Computed values

We ran optB88-vdW on ZrTiSi4 (F222, orthorhombic) and found that its formation enthalpy is -0.43 eV/atom.
We ran r2SCAN+rVV10 on Cs2Ag3TeBr3 (Pmm2, orthorhombic) and found that its formation enthalpy is -0.97 eV/atom.
We ran HSE06 on Mg3Al3N5 (R3m) and found that its formation enthalpy is -1.11 eV/atom.
We ran r2SCAN+rVV10 on NiGeSe (Pmn2_1, orthorhombic) and found that its formation enthalpy is -0.34 eV/atom.
We ran r2SCAN+D4 on BiPtI (P4/nmm, tetragonal) and found that its formation enthalpy is -0.27 eV/atom.
When CuZnAs (F-43m, cubic) is calculated with r2SCAN+rVV10, the formation enthalpy is -0.03 eV/atom.
We ran r2SCAN on Ca3Mg (Pm-3m, cubic) and found that its formation enthalpy is -0.01 eV/atom.
When CsCl-type ruthenium monosilicide is calculated with PW91, the formation enthalpy is -0.58 eV/atom. Experimentally, RuSi (phase not stated) has a formation enthalpy of -15.9 kcal/mol (298 K).
We ran r2SCAN on PbPdF6 (R-3m) and found that its formation enthalpy is -1.93 eV/atom.
We ran r2SCAN on K3Ba2Bi2H (I-4m2, tetragonal) and found that its formation enthalpy is -0.66 eV/atom.
We ran r2SCAN on TlPbLaF6 (P-6) and found that its formation enthalpy is -3.27 eV/atom.
We ran r2SCAN on Ba2YVO6 (Amm2, orthorhombic) and found that its formation enthalpy is -3.22 eV/atom.
When HfTaN2 (P-6m2, hexagonal) is calculated with PBEsol, the formation enthalpy is -1.54 eV/atom.
We ran r2SCAN on Zr2NiPt5 (P4/mmm, tetragonal) and found that its formation enthalpy is -1.01 eV/atom.
When LuMo2Al4 (I4/mmm, tetragonal) is calculated with r2SCAN, the formation enthalpy is -0.41 eV/atom.
We ran PBE on Cs2AgAs (Cmcm, orthorhombic) and found that its formation enthalpy is -0.37 eV/atom.